According to r2SCAN+rVV10, the (110) facet of TlPt3 in Pm-3m has a specific surface energy of 1.54 J/m^2.

At the r2SCAN+rVV10 level, LiRbSb2O6 in R-3 shows a volume of 14.5 Å³/atom.

At the GGA-PBEsol level, MoGe in P-6m2 shows a lowest q = 0 optical phonon frequency ν_opt (minus sign if imaginary) of 230.8 cm^-1.

At the r²SCAN level, Tl2MgC2O6 in R-3m shows a total magnetic moment per atom of 0.00 μB/atom.